Calculated properties

| compound | symmetry | system | functional | result |
|---|---|---|---|---|
| ordered ZnTe0.5Se0.5 | P-4m2, #115 | Al substituting for Zn, in the growth that favours it most | r2SCAN+rVV10 with HSE06 band edges | E_form at the VBM (q = +1) -0.90 eV; E_form at the VBM (q = 0) 1.07 eV; E_form at the VBM (q = -1) 3.67 eV |
| Tl3AcNp2Te6 | C2/m, #12 | - | r2SCAN+rVV10 | convex hull distance ΔE_hull 11 meV/atom; cohesive energy 4.10 eV/atom; crystal density 7.76 g cm⁻³ |